Simulation summary

- LuZnGaO₄ (P2/m): r2SCANh E_form -2.61 eV atom⁻¹
- MnAu₃Cu (C2/c): SevenNet-0 (machine-learned potential) (remark: doubtful: it relaxed to a cell whose proportions differ from the given one's by over 8%) E_form -0.06 eV atom⁻¹
- Sc₆O (P3̄1m): r2SCAN+rVV10 compression modulus 74 GPa
- emplectite BiCuS₂: r2SCAN+rVV10 crystal density 6.48 g cm⁻³, E_hull (compound itself excluded from the hull) -4 meV atom⁻¹, E_coh 3.56 eV atom⁻¹; vs measured: density = 6.38 g/cm³ (emplectite, 298 K)
- UNi₂Al₃ (P6/mmm): PBEsol+SOC (remark: not the ground state; doubtful) magnetic moment 0.17 μB/atom
- NiCu₃ (Pmmn): DFT (r2SCAN) mean net atomic charge of Ni from Bader analysis -0.06 e, mean net atomic charge of Cu from Bader analysis 0.02 e
- Cu₃SnO₄ (I4̄2m): r2SCAN+U (ρλ)_max (worst transport axis) 216 ×10⁻¹⁶ Ω m², transport spin polarization -15 %
- chalcopyrite GaAs₀.₅P₀.₅, neutral gallium vacancy defect, Ga-rich: DFT (r2SCAN) formation energy without structural relaxation 4.43 eV